Crystal & Space group & System & Method & Result \\
\hline
CrTmTeO$_{6}$ & P$\bar{3}$1c & at a temperature of 300 K & r²SCAN+U & median mean free path of heat-carrying phonons 66 nm; median speed of heat-carrying phonons 3.0 km s⁻¹; median lifetime of heat-carrying phonons 20 ps \\
NiTa$_{2}$B$_{2}$ & Immm & - & r²SCAN & plasma frequency ω$_{p}$ 4.58 eV; rms Fermi velocity ⟨v_F²⟩^(1/2) 4.63 ×10⁵ m/s; resistivity–mean free path product (ρλ) 11.2 ×10⁻¹⁶ Ω m²; minimum plasma frequency 3.78 eV; largest intraband plasma frequency 5.30 eV; ρ$_{0λ}$ along the best axis 8.59 ×10⁻¹⁶ Ω m² \\
SnSr$_{2}$BaCl$_{8}$ & Pmmm & - & r²SCAN+rVV10 & splitting of the top two valence bands 0.73 eV \\
AlGaCu$_{2}$O$_{4}$ & P$\bar{3}$m1 & mobile electrons & r²SCAN + spin-orbit coupling & S at carrier concentration 1e+18 cm⁻³ and T = 300 K -425 uV/K; S at carrier concentration 1e+19 cm⁻³ and T = 300 K -233 uV/K; S at carrier concentration 1e+20 cm⁻³ and T = 300 K -80 uV/K \\
Li4Al3Ge3O12I & P-43n & - & r²SCAN & calculated direct band gap with SOC 3.67 eV \\
cubic RbF(100) on cubic ZrOS(100) & - & - & r²SCAN+rVV10 with HSE06 band edges & valence band offset ΔE$_{v}$ (positive if lower in ZrOS) -3.75 eV; conduction band offset ΔE$_{c}$ (positive if lower in ZrOS) 0.505 eV \\
Al$_{3}$W$_{4}$Ti$_{2}$C$_{3}$ & C2/c & - & r²SCAN & Fermi-level DOS projected onto Ti 3d orbitals (per eV per Ti atom) 0.57; Fermi-level DOS projected onto W 5d orbitals (per eV per W atom) 0.73; Fermi-level DOS projected onto Al 3p orbitals (per eV per Al atom) 0.10; Fermi-level DOS projected onto C 2p orbitals (per eV per C atom) 0.079 \\
Fe$_{4}$NiZnO$_{8}$ & R3m & - & r²SCAN+U & volume per atom 10.8 Å³/atom \\
Ru$_{3}$Zr$_{2}$Sc & P$\bar{3}$m1 & - & r²SCAN & CIELAB lightness 75; CIELAB a* (+ red, − green) 3; CIE b* 2; chroma in the CIE L*a*b* colour space 4 \\
ZnY$_{2}$Te$_{4}$ & Pnma & - & derived from HSE06, and from the study of doping limits (r²SCAN+rVV10, against HSE06's band edges) & separation of the n-type and p-type Fermi-level pinning energies 1.59 eV \\
Ir$_{3}$MgBa$_{4}$O$_{12}$ & R$\bar{3}$m & - & r²SCAN & density of states at the Fermi level 0.51 per eV per atom \\
PdIrCa$_{3}$Sr$_{2}$ & P$\bar{1}$ & - & r²SCAN+D3(BJ)+SOC & average DOS within approximately ±0.4 eV of the Fermi level 0.472 states/eV per atom \\
ordered W$_{0.5}$Mo$_{0.5}$S$_{2}$ & P$\bar{6}$m2 & neutral tungsten vacancy, at the W-rich extreme & r²SCAN+rVV10 & formation energy before geometry optimization 7.09 eV; change in total magnetic moment 0.0 Bohr magnetons \\
Mg$_{24}$Ho$_{5}$(100) surface & I$\bar{4}$3m & terminated by half a layer of Mg, with 4 Mg beneath & r²SCAN & work function 3.49 eV \\
IrAcLiO$_{5}$ & C2/c & - & r²SCAN & hull distance 10 meV/atom; cohesive energy per atom 5.31 eV atom⁻¹; density ρ 8.20 g/cm3; formation energy per atom including spin-orbit coupling -2.018 eV atom⁻¹ \\
Al$_{3}$Ru$_{4}$Sc$_{2}$ & P$\bar{3}$m1 & - & r²SCAN & V$_{zz}$ at the Sc nucleus 2.02 ×10²¹ V/m²; η$_{Q}$(Sc) 0.01; magnitude of the Sc quadrupole coupling constant 10.7 MHz; highest ν$_{NQR}$(Sc) 2.30 MHz \\